Within r2SCAN, HfPt6Ga (P4/mmm, No. 123) is found to have an average volume per atom of 15.5 Å^3/atom. CaPt2In (P63/mmc, No. 194) was studied in r2SCAN, where its λ_dip (reflectance) equals 560 nm and its R_min at the reflectivity dip equals 49 %. vanadium(III) metaphosphate (Cc, No. 9) was studied in r2SCAN+U, where its K/G equals 1.28, its longitudinal elastic wave velocity (v_l) equals 6.36 km/s, its speed of sound (transverse waves) equals 3.94 km/s, its mean acoustic wave velocity equals 4.34 km/s, its θ_Debye equals 558 K and its minimum lattice thermal conductivity κ_min equals 1.5 W/mK. Within r2SCAN, ZrNbCN (P4/nmm) is found to have an average volume per atom of 11.8 Å^3/atom. CaMgCu2P2 (P-3m1) was studied in PBEsol, where its average volume per atom equals 16.3 Å^3/atom. Within r2SCAN, ZrCrP (P4/nmm, No. 129) is found to have an interband contribution to ε_2 at 3 eV of 16 and an interband contribution to ε_2 at 5 eV of 8.8. Within r2SCAN+rVV10, PtRhSe4 (P2/m) is found to have an average Pt Bader charge of 0.13 e, an average Rh Bader charge of 0.31 e and an average Se Bader charge of -0.11 e. Cs3VBr6 (R-3c) was studied in r2SCAN+U+rVV10, where its number of 5p electrons per cesium atom in filled states equals 6.0, its centre of gravity of the occupied Cs 5p states with respect to the top of the valence band equals -6.87 eV, its number of 3d electrons per vanadium atom in filled states equals 3.4, its centre of gravity of the occupied V 3d states with respect to the top of the valence band equals -1.52 eV, its number of 4p electrons per bromine atom in filled states equals 5.6 and its centre of gravity of the occupied Br 4p states with respect to the top of the valence band equals -1.42 eV. Within r2SCAN, Hf2Ta4C3As3 (C2/c, No. 15) is found to have an average volume per atom of 14.6 Å^3/atom. Ag2HfSiO5 (Fmmm, No. 69) was studied in r2SCAN, where its net magnetization equals 0.00 μB/atom. Within HSE06, BaMnFeF7 (C2/c) is found to have an ε_∞ of 2.50, a refractive index (RI) of 1.58, a linear birefringence of 0.025, a R (below E_g) of 0.051 and an electronic dipole polarizability of 10.8 Å³ per formula unit. Within r2SCAN+rVV10 with HSE06 band edges, a film of cubic SrS(100) on cubic CdS(110) is found to have a ΔE_v (SrS relative to CdS) of 0.318 eV and a ΔE_c (SrS relative to CdS) of 1.62 eV. Fe2PdAg (P4/mmm, No. 123) was studied in r2SCAN, where its E_form equals -0.07 eV per atom. Within r2SCAN, Mg8PtIn5 (I-4m2) is found to have a Drude plasma energy ħΩ_p of 4.21 eV, a root-mean-square Fermi velocity of 6.56 ×10⁵ m/s, a ρ_0 × λ of 20.0 ×10⁻¹⁶ Ω m², a ħω_p,min of 4.20 eV, a max. plasma freq. of 4.25 eV and a product of bulk resistivity and mean free path (ρ_0λ) along the optimal axis of 19.4 ×10⁻¹⁶ Ω m². Within HSE06, PbTaNO2 (P4mm, No. 99) (keeping the CaTaNO2 lattice) is found to have a mean nearest-neighbour distance of 2.053 angstrom and an average nearest-neighbor distance at the 8-coordinate Pb site of 2.700 angstrom. Within r2SCAN with HSE06 band edges, H_i in CdGaAsS (R3m, No. 160) (in the growth limit that most favours this defect) is found to have an E_form at the VBM (q = +1) of 0.79 eV and an E_form at the VBM (q = -1) of 3.34 eV. Within r2SCAN, Pt6AuAl (P4/mmm, No. 123) is found to have a main component V_zz of the EFG tensor at Al of -0.56 ×10²¹ V/m², an asymmetry parameter η of the Al EFG tensor of 0.00, an abs(C_Q) for Al of 1.99 MHz and a highest Al NQR frequency of 0.597 MHz. Rh2Si (Pnma, No. 62) was studied in r2SCAN, where its G equals 80.4 GPa, its modulus of elasticity equals 217 GPa, its lateral contraction ratio ν equals 0.35, its crystal density equals 9.86 g/cm^3, its bulk modulus B equals 234 GPa and its universal elastic anisotropy (A_U) equals 1.2. When Rh2Si (Pnma) is measured, the density is 9.899 g/cm³ (PbCl2 type, X-ray density). GaIn2P3 (Imm2) was studied in PET-MAD-S 1.6 (machine-learned potential), where its E_form equals -0.41 eV per atom. Within PBE, C14 ScOs2 is found to have an E_form of -0.38 eV per atom. Within r2SCAN, BaPtIn2 (Cmcm, No. 63) is found to have a CIELAB lightness L* of 77, an a* of 2, a yellowness (b*) of 2 and a chroma C* of 3. a tetragonal Ba2HfS4(001)/cubic GaAs(100) junction was studied in r2SCAN+rVV10, where its separation work equals 0.574 J/m^2, its shortest interatomic distance across the interface equals 2.37 angstrom and its interfacial dipole equals -1.91 eV. PdAu3 (I4/mmm, No. 139) was studied in EAM (force field), where its lowest optical phonon frequency at Γ (imaginary shown as negative) equals 85.86 1/cm. Within r2SCAN, PdRhTe (Pnma, No. 62) is found to have a DOS at the Fermi level (SOC included) of 0.53 per eV per atom. Within r2SCAN, SrLa3Pt8 (R3m) is found to have a G of 58.7 GPa, a modulus of elasticity of 156 GPa, a lateral contraction ratio ν of 0.33, a crystal density of 14.3 g/cm^3, a bulk modulus B of 150 GPa and a universal elastic anisotropy (A_U) of 0.17. NdAu2Ge2 (I4/mmm, No. 139) was studied in r2SCAN, where its G equals 35.9 GPa, its modulus of elasticity equals 96.6 GPa, its lateral contraction ratio ν equals 0.35, its crystal density equals 11.1 g/cm^3, its bulk modulus B equals 103 GPa and its universal elastic anisotropy (A_U) equals 0.54. Sc2AsN (P4/mmm, No. 123) was studied in WC, where its electronic DOS in a window of about ±0.2 eV centered on the Fermi energy equals 0.079 states/eV per atom. ZrAgAl (Cmcm, No. 63) was studied in r2SCAN (remark: metallic, and in good metals electrons carry most of the heat), where its K/G equals 2.22, its longitudinal elastic wave velocity (v_l) equals 5.13 km/s, its speed of sound (transverse waves) equals 2.72 km/s, its mean acoustic wave velocity equals 3.04 km/s, its θ_Debye equals 343 K and its minimum lattice thermal conductivity κ_min equals 0.84 W/mK. Within HSE06, Na2AuCoO4 (Pm, No. 6) ((100) biaxial strain, ε = +2%) is found to have a net magnetization of 0.00 μB/atom. Ba2Sc2O5 (P4/mmm, No. 123) was studied in HLE16, where its average electron effective mass equals 0.93 m_0. Y2Cu3Al (P63/mmc, No. 194) was studied in r2SCAN, where its hyperbolic bandwidth equals 0.00 eV and its mean interband ε″ (800–2500 nm) equals 38. double perovskite Ba2ScSbO6 was studied in diffusion Monte Carlo on cohesion (with LDA's fixed nodes, against r2SCAN+rVV10), where its DMC correction to E_coh equals -0.19 eV per atom.